- GdAgGe in P-62m: vdW-DF2 volume of the unit cell (9 atoms) 213.4 Å³